Calculated properties

Calculations on rhombohedral AlGa3Mo (space group R-3m, no. 166) with r2SCAN+rVV10 yield a net magnetic moment of 0.00 μB/atom.

With r2SCAN+rVV10, we obtain for monoclinic ZrHSe (space group Cm, no. 8) a net magnetic moment of 0.00 μB/atom.

With r2SCAN+U, we obtain for tetragonal MnCeLi2O4 (space group I-4m2, no. 119) a net magnetic moment of 0.00 μB/atom.

Calculations on an isolated sheet of triclinic V2CuF12 (space group P-1, no. 2) (thickness 1 layer) with rVV10 yield a net magnetic moment of 0.07 μB/atom.

With r2SCAN+U, we obtain for monoclinic FeAgP2O7 (space group P21/c, no. 14) a net magnetic moment of 0.00 μB/atom.

Calculations on orthorhombic Ni3Mn2La (space group Cmmm, no. 65) with r²SCAN yield a net magnetic moment of 0.00 μB/atom.

With PBEsol, we obtain for Tb2GeSi (space group Amm2) (remark: 4f moments left out) a net magnetic moment of 0.00 μB/atom.

Calculations on tetragonal AgFeSc2 (space group P4/mmm, no. 123) with r²SCAN yield a net magnetic moment of 0.24 μB/atom.

With HISS, we obtain for tetragonal Fe2Pr2O3Se2 (space group I4/mmm, no. 139) (under biaxial strain of -3% in the (001) plane) a net magnetic moment of 1.33 μB/atom.

With r²SCAN, we obtain for Sc8Ga2Sn (space group C2/m) a net magnetic moment of 0.31 μB/atom.

Calculations on BaSrGa2Se5 (space group Pbca) with r²SCAN yield a net magnetic moment of 0.00 μB/atom.

With rev-vdW-DF2, we obtain for Zr2TiVS8 (space group P-3m1) (at 4 GPa) a net magnetic moment of 0.08 μB/atom.

Calculations on Ba2AlCr2F11 (space group P32) with r2SCAN+U yield a net magnetic moment of 0.00 μB/atom.

Calculations on trigonal MnBr2 (manganese bromide) (space group P-3m1, no. 164) with rVV10 (remark: in its own antiferromagnetic order) yield a net magnetic moment of 0.00 μB/atom.

Calculations on nickel(II) orthosilicate spinel (under biaxial strain of +3% in the (111) plane, other dimensions fixed) with HSE06 yield a net magnetic moment of 0.57 μB/atom.

With r2SCAN+U, we obtain for Ba2CrMoO6 (space group I4/mmm) a net magnetic moment of 0.00 μB/atom.